{"compound": "MoRuN2", "space_group": "P63/mmc", "method": "DFT-PBE", "unit cell volume [Å³]": 80.10, "number of formula units Z": 2, "volume per atom [Å³]": 10.01}
{"compound": "Ca2MgMn6P6", "space_group": "R-3", "method": "r2SCAN+rVV10", "unit cell volume (hexagonal axes, 45 atoms) [Å³]": 837.0, "volume per atom [Å³]": 18.60}
{"compound": "rock-salt baria", "space_group": "No. 225", "method": "DFT-r2SCAN", "unit cell volume (8 atoms) [Å³]": 170.3}
{"compound": "mercury(II) telluride (HgTe)", "space_group": "No. 119", "method": "DFT-PBEsol", "unit cell volume (4 atoms) [Å³]": 138.3}
{"compound": "InMgAgS3", "space_group": "No. 8", "method": "DFT-r2SCAN", "unit cell volume [Å³]": 287.7, "number of formula units Z": 2}
{"compound": "CuHg5", "space_group": "No. 123", "method": "DFT-r2SCAN", "unit cell volume [Å³]": 134.8, "number of formula units Z": 1, "volume per atom [Å³]": 22.47}
{"compound": "InRbSb", "space_group": "No. 12", "method": "r2SCAN+rVV10", "unit cell volume (Z = 4) [Å³]": 419.0, "volume per atom [Å³]": 34.92}
{"compound": "NiCuF6", "space_group": "No. 2", "method": "DFT-HSE06", "unit cell volume (8 atoms) [Å³]": 89.20}
{"compound": "ScGeSbTe4", "space_group": "No. 8", "method": "rev-vdW-DF2", "unit cell volume [Å³]": 419.3, "number of formula units Z": 2}
{"compound": "scandium sesquitelluride (Sc2Te3)", "space_group": "No. 11", "method": "DFT-r2SCAN", "unit cell volume (Z = 2) [Å³]": 306.7}
{"compound": "Al3BN4", "space_group": "P-6m2", "method": "DFT-PBEsol", "unit cell volume (Z = 1) [Å³]": 72.34}
{"compound": "OsBeGe", "space_group": "No. 107", "method": "LAK", "unit cell volume [Å³]": 73.81, "number of atoms in the cell": 6, "volume per atom [Å³]": 12.30}